Calculated properties

| crystal | space group | functional | result | observed |
|---|---|---|---|---|
| orthorhombic VCr₂C | Cmcm | r2SCAN meta-GGA | C_V,m at 50 K 5.6 J/(mol K); C_V,m at 100 K 29.2 J/(mol K); C_V,m at 200 K 64.0 J/(mol K); C_V,m at 298 K 79.6 J/(mol K); C_V,m at 600 K 94.0 J/(mol K); C_V,m at 1000 K 97.6 J/(mol K) | - |
| CuGaAlO4 | P4122 | r2SCAN meta-GGA | C_V,m at 50 K 10.5 J/(mol K); C_V,m at 100 K 41.3 J/(mol K); C_V,m at 200 K 95.2 J/(mol K); C_V,m at 298 K 126.0 J/(mol K); C_V,m at 600 K 159.6 J/(mol K); C_V,m at 1000 K 168.7 J/(mol K) | - |
| BaReH9 | P63/mmc | r2SCAN meta-GGA | C_V,m at 50 K 34 J/(mol K); C_V,m at 100 K 55 J/(mol K); C_V,m at 200 K 84 J/(mol K); C_V,m at 298 K 110 J/(mol K); C_V,m at 600 K 177 J/(mol K); C_V,m at 1000 K 223 J/(mol K) | - |
| monoclinic Li₂SO₄·H₂O | P2₁ | r2SCAN meta-GGA | S_vib(50 K) 12 J/(mol K); S_vib(100 K) 40 J/(mol K); S_vib(200 K) 98 J/(mol K); S_vib(298 K) 149 J/(mol K); S_vib(600 K) 271 J/(mol K); S_vib(1000 K) 378 J/(mol K) | standard entropy 163.6 J/(mol K) for Li2SO4(H2O) (298 K) |
| triclinic AgInSn | P1 | r2SCAN meta-GGA | energy above the convex hull 96 meV atom⁻¹; energy of cohesion 2.79 eV per atom; density of states at the Fermi energy 0.33 per eV per atom; bare electronic specific heat coefficient γ 2.31 mJ/(mol K²); mass density 7.85 g/cc; DFT+SOC formation energy 0.056 eV per atom | - |
| monoclinic BaV₄O₉ | P2/c | r2SCAN+U | C_V,m at 50 K 38 J/(mol K); C_V,m at 100 K 101 J/(mol K); C_V,m at 200 K 202 J/(mol K); C_V,m at 298 K 259 J/(mol K); C_V,m at 600 K 319 J/(mol K); C_V,m at 1000 K 337 J/(mol K) | - |
| hexagonal Co₅As₂ | P6₃cm | r2SCAN meta-GGA | energy above the convex hull 134 meV atom⁻¹; energy of cohesion 4.18 eV per atom; density of states at the Fermi energy 0.65 per eV per atom; bare electronic specific heat coefficient γ 10.64 mJ/(mol K²); mass density 9.11 g/cc | - |
| rhombohedral MgTi₃O₆ | R3 | r2SCAN+DMFT at 600 K | proportion of states on the magnetic ions at the poorer edge of the DMFT band gap, defined as 0 if the gap is absent or set by a broad band 0.00 %; electronic heat capacity coefficient by DMFT 36 mJ/(mol K²) | - |
| Y5Si3 | P63/mcm | r2SCAN meta-GGA | S_vib(50 K) 25.6 J/(mol K); S_vib(100 K) 88.0 J/(mol K); S_vib(200 K) 193.6 J/(mol K); S_vib(298 K) 266.4 J/(mol K); S_vib(600 K) 400.8 J/(mol K); S_vib(1000 K) 502.4 J/(mol K) | - |
| orthorhombic Mo₄Mn₂Si₅ | Ibam | a learned potential, harmonic, on a structure that the potential relaxed and DFT didn't | upper-to-lower edge frequency ratio of the lowest phonon band gap (machine-learning potential, 1 if no gap) 1; zero-point energy from a machine-learned potential 47.9 meV atom⁻¹; vibrational entropy at 298 K from a machine-learning potential 263 J/(mol K) | - |
| hexagonal EuPd₂Cu₃ | P6/mmm | r2SCAN meta-GGA | energy above the convex hull 28 meV atom⁻¹; energy of cohesion 4.04 eV per atom; density of states at the Fermi energy 0.79 per eV per atom; bare electronic specific heat coefficient γ 11.16 mJ/(mol K²); mass density 9.40 g/cc | - |
| tetragonal MoZnAl₂ | I4̄m2 | PBEsol+DMFT | coefficient of the T-linear term in the electronic heat capacity 0.796 mJ/(mol K²) | - |